At the r²SCAN level, Zn3Al2 [R-3m, #166] shows a clean-limit London penetration depth (r2SCAN, with any spin-orbit correction) of 24 nm, a clean-limit coherence length (r2SCAN, with any SOC correction) of 3084 nm, a product λ⟨ω²⟩ of EPC constant and mean square phonon frequency in r2SCAN, with any SOC correction of 194 meV² and a r2SCAN logarithmically averaged phonon energy ħω_log, with the spin-orbit coupling correction if any of 15.8 meV.